We ran DFT-PBEsol on rhombohedral Cd4BeTe5 (R3m, no. 160) (remark: doubtful) and found that its average electronic part of the relative permittivity is 8.638 and its directionally averaged long-wavelength refractive index is 2.939.

We ran r2SCAN+D4 on orthorhombic BaSr3SbBr5 (Imm2, no. 44) and found that its average electronic part of the relative permittivity is 3.858 and its directionally averaged long-wavelength refractive index is 1.964.

We ran DFT-r2SCAN on monoclinic Th4N4ClF3 (Cm, no. 8) and found that its average electronic part of the relative permittivity is 4.541 and its directionally averaged long-wavelength refractive index is 2.131.

We ran DFT-PBEsol on tetragonal Ga4GeO4 (I-4, no. 82) (remark: doubtful) and found that its average electronic part of the relative permittivity is 6.595 and its directionally averaged long-wavelength refractive index is 2.568.

We ran DFT-r2SCAN on rhombohedral KNbO3 and found that its average electronic part of the relative permittivity is 4.877, its directionally averaged long-wavelength refractive index is 2.208 and its birefringence (ne − no) is -0.098. As measured, KNbO3 (Amm2) has an electronic permittivity of 4.5 (single crystal, at 1060 nm, square of refractive index at 1.06 um) and a refractive index of 2.3. As measured, KNbO3 (orthorhombic, Amm2) has a size of the birefringence of 0.1789 (single crystal, at 532 nm).

We ran r2SCAN+D3(BJ)-ATM on orthorhombic Rb2PdOSe (Imm2, no. 44) (remark: doubtful: differences from other cells or methods may come from unequal k-meshes, smearings or other settings) and found that its average electronic part of the relative permittivity is 4.993.

We ran HLE16 on cubic CsRbNaAlH6 (F-43m, no. 216) (-1% equibiaxial strain in (001)) and found that its average electronic part of the relative permittivity is 2.913, its directionally averaged long-wavelength refractive index is 1.707 and its birefringence (ne − no) is 0.004.

We ran HLE16 on Rb2CdZnF6 (Fm-3m) and found that its average electronic part of the relative permittivity is 1.978, its directionally averaged long-wavelength refractive index is 1.406 and its birefringence (ne − no) is 0.000.

When orthorhombic In2Al3P4As (Imm2, no. 44) is calculated with DFT-PBEsol, the average electronic part of the relative permittivity is 9.652 and the directionally averaged long-wavelength refractive index is 3.107.

When monoclinic Na4AuI2Cl (P2/m, no. 10) is calculated with DFT-r2SCAN, the average electronic part of the relative permittivity is 3.552 and the directionally averaged long-wavelength refractive index is 1.885.

When ScInCdSe3 (Cmcm) (on the lattice of ScInZnSe3) is calculated with DFT-PBEsol (remark: doubtful), the average electronic part of the relative permittivity is 13.21 and the directionally averaged long-wavelength refractive index is 3.635.

When monoclinic Si4Se5SO2 (C2, no. 5) is calculated with r2SCAN+D3(BJ), the average electronic part of the relative permittivity is 4.689 and the directionally averaged long-wavelength refractive index is 2.165.